First-principles data

Ag$_{6}$Mo$_{10}$O$_{33}$ (P$\bar{1}$) | LDA (remark: it relaxed far from the starting structure) | cell volume V: 628.7 Å³ | number of atoms in the cell: 49 | volume per atom: 12.83 Å³
Hf$_{3}$Pd$_{2}$Si$_{4}$Ta (Cm) | r2SCAN | unit cell volume (20 atoms): 321.4 Å³
HfO$_{7}$SiY$_{2}$ (Cm) | PBEsol | cell volume: 317.0 Å³ | number of atoms in the cell: 22 | volume per atom: 14.41 Å³
C$_{2}$GaMn$_{2}$Ti (P6$_{3}$/mmc) | r2SCAN | unit cell volume (Z = 2): 131.8 Å³
orthorhombic InS (Pnnm) | PBE | volume of the unit cell (8 atoms): 200.0 Å³
SiS (Pnma) | rev-vdW-DF2 | conventional cell volume: 144.5 Å³ | number of atoms in the cell: 8 | volume per atom: 18.06 Å³
BaSrTi2O6 (Amm2) | PBEsol | cell volume (20 atoms): 244.9 Å³
AuCl$_{3}$Cs$_{3}$K (P4/mmm) | r2SCAN | volume of the unit cell (Z = 1): 334.9 Å³
In$_{2}$Se$_{3}$Zr (P2$_{1}$/m) | r2SCAN+rVV10 | unit-cell volume: 326.3 Å³ | number of formula units Z: 2 | volume per atom: 27.19 Å³
CoPt (R3m) | r2SCAN | conventional cell volume (hexagonal axes, Z = 12): 322.4 Å³ | volume per atom: 13.43 Å³
KCuMnTe3 (P21/m) | r2SCAN+rVV10 | conventional cell volume: 336.4 Å³ | number of formula units Z: 2 | volume per atom: 28.03 Å³
CHf$_{8}$N (Fm$\bar{3}$m) | PBEsol | cell volume V: 721.7 Å³ | number of atoms in the cell: 40
Ni$_{2}$PdSn (P6$_{3}$/mmc) | LDA | unit-cell volume (8 atoms): 110.3 Å³
SnAl2C (R-3m) | r2SCAN | volume of the conventional unit cell (hexagonal axes): 193.8 Å³ | number of formula units Z: 3
AlIrS$_{5}$Sr$_{2}$ (Pnma) | r2SCAN | cell volume (Z = 4): 789.8 Å³ | volume per atom: 21.94 Å³
LaLuO$_{2}$Te (I4mm) | r2SCAN | unit cell volume: 202.3 Å³ | number of formula units Z: 2
Cr$_{2}$MnO$_{6}$Ti (R3) | PBEsol | cell volume V (hexagonal axes): 297.9 Å³ | number of atoms in the cell: 30
FeTa$_{4}$Ti (C2/m) | SevenNet-0 (machine-learned potential) | unit cell volume (12 atoms): 200.8 Å³
CoIrMo$_{4}$Si$_{2}$ (P$\bar{4}$m2) | PBEsol | cell volume V: 109.7 Å³ | number of atoms in the cell: 8
CeRu2Si2 (I4/mmm) | PBEsol | unit-cell volume: 165.6 Å³ | number of atoms in the cell: 10
CuFe$_{2}$Lu$_{4}$O$_{12}$ (C2) | r2SCAN+U | unit cell volume (Z = 2): 433.2 Å³
CClLaN$_{2}$ (P2$_{1}$/m) | r2SCAN | volume of the unit cell (10 atoms): 160.7 Å³
BiSc$_{5}$Te$_{4}$ (Immm) | SevenNet-l3i5 (machine-learned potential) | unit cell volume (Z = 2): 515.8 Å³ | volume per atom: 25.79 Å³
Mg3AlGaO6 (R3m) | r2SCAN | volume of the conventional unit cell (hexagonal axes): 356.0 Å³ | number of atoms in the cell: 33 | volume per atom: 10.79 Å³